| Compound | Space group | Functional | Volume of the unit cell (Z = 1) [Å³] |
|---|---|---|---|
| Y4Co3Zn | Pmm2 | PBEsol | 161.4 |